We ran r2SCAN on chalcopyrite Ga2AsP (I-42d) and found that its total magnetic moment per atom is 0.0 μB per atom.

We ran r2SCAN on orthorhombic VCoP (Pnma, no. 62) and found that its total magnetic moment per atom is 0.0 μB per atom.

When trigonal Mn3Co6In2Sb (P-3m1, no. 164) is calculated with PBE, the total magnetic moment per atom is 1.2 μB per atom.

When tetragonal ordered Sr0.8Ca0.2O (I4/m, no. 87) is calculated with HSEsol, the total magnetic moment per atom is 0.0 μB per atom.

When 1T-palladium diselenide (P-3m1, no. 164) is calculated with r2SCAN+rVV10, the total magnetic moment per atom is 0.0 μB per atom.

When orthorhombic LiVSi2O6 (Pbcn, no. 60) is calculated with r2SCAN+U, the total magnetic moment per atom is 0.0 μB per atom.

We ran r2SCAN on tetragonal CaSc2GaC (P4/mmm, no. 123) and found that its total magnetic moment per atom is 0.0 μB per atom.

When orthorhombic lithium gallium disulfide (Pmc21, no. 26) is calculated with vdW-DF3-opt2, the total magnetic moment per atom is 0.0 μB per atom.

We ran r2SCAN on orthorhombic GdPtGe2 (Immm, no. 71) and found that its total magnetic moment per atom is 0.0 μB per atom.

When hexagonal Sc2MoTc3 (P63/mmc, no. 194) is calculated with r2SCAN, the total magnetic moment per atom is 0.0 μB per atom.

We ran HSE06 on monoclinic Zn2BeTe3 (Cc, no. 9) and found that its total magnetic moment per atom is 0.0 μB per atom.

When tetragonal Sr2CdCl4F2 (P-4m2, no. 115) is calculated with rev-vdW-DF2, the total magnetic moment per atom is 0.0 μB per atom.